Crystal & Space group & Method & Remark & Total spin moment per formula unit [μB] \\
\hline
rhombohedral HfZrVS$_6$ & R3 & LDA & another spin order may be lower & 1.00 \\
Ni3Si & Pm-3m & HSE06+D3 & - & 0.18 \\
trigonal CaSn$_2$S$_2$ & P$\bar{3}$m1 & r2SCAN+rVV10 & - & 0.00 \\
PbS2O6F2 & P-3 & optB86b-vdW & - & 0.00 \\
tetragonal Sr$_2$TiRuO$_6$ & P4/mmm & PBEsol & - & 0.15 \\
tetragonal SrMnSn & P4/nmm & HSE06 & - & 0.00 \\
HTT La$_2$NiO$_4$ & - & rVV10 & other calculations of this phase find no net moment & 1.25 \\
rock-salt MnO & Fm-3m & HSE06 & - & 0.00 \\
tetragonal Rb$_2$NbOCl$_5$ & I4mm & r²SCAN & - & 0.00 \\
tetragonal LaMnAg$_2$ & P4/mmm & LDA (VWN) & another spin order may be lower & 4.08 \\
monoclinic HfVTi$_2$O$_8$ & P2 & PBEsol & another spin order may be lower & 0.99 \\
orthorhombic Ca$_2$MgP$_2$ & Pnma & r2SCAN+rVV10 & - & 0.00 \\
tetragonal GdRh$_2$Si$_2$ & I4/mmm & r2SCAN0 & in its own antiferromagnetic order & 0.00 \\
monoclinic Cu$_2$TiO$_3$(SeO$_3$) & C2/c & r2SCAN+rVV10 & - & 0.00 \\
LiPt2In2Sn & P63/mmc & r²SCAN & - & 0.00 \\
chalcopyrite MgGeP$_2$ & - & r²SCAN & - & 0.00 \\
cubic NaPa$_3$O$_8$ & Pm$\bar{3}$m & r2SCAN+rVV10 & - & 0.00 \\
orthorhombic BaDy$_2$NiO$_5$ & Pnma & r2SCAN+U & 4f moments left out & 0.00 \\
orthorhombic NbNiIr & Pmmn & r²SCAN & - & 0.00 \\
cubic K$_2$TlVF$_6$ & Fm$\bar{3}$m & PBE & another spin order may be lower & 2.0 \\
Cs2NaLaAs2 & P-4m2 & r²SCAN & - & 0.00 \\
SrEuNb2O6 & Cmmm & r²SCAN & the magnetic order is undecided & 6.96 \\
hexagonal Ni$_3$ZnN & P6$_3$/mmc & r²SCAN & - & 0.00 \\
rhombohedral SnSb$_2$Te$_4$ & R$\bar{3}$m & rev-vdW-DF2 & - & 0.00 \\